DFT results

| Compound | Space group | Theory | Result |
|---|---|---|---|
| P1 Pd3 Y2 | Fmmm, no. 69 | r2SCAN | calculated band gap 0.00 eV |
| C16H16BrNO2 | P-1 | r2SCAN+rVV10 | electron mass (at 6° from the normal to the bc plane) 2.4 m_e; electron mass (at 18° from [011]) 3.6 m_e; electron mass (at 20° from b) 12 m_e |
| Co4 Ga3 Zn1 | P4/mmm, no. 123 | r2SCAN | net moment 0.00 μB per atom |
| Pd3 Te2 | Cmcm, no. 63 | r2SCAN | energy of formation -0.34 eV per atom |